First-principles data

compound, space group, case, functional, remark, density of states within about 0.2 eV of the Fermi level [states/eV per atom]
Lu2IrCo, #123, under an applied pressure of 2.5 GPa, DFT (PBEsol), "doubtful: the k-mesh, or the interpolation on it, may be too coarse", 0.406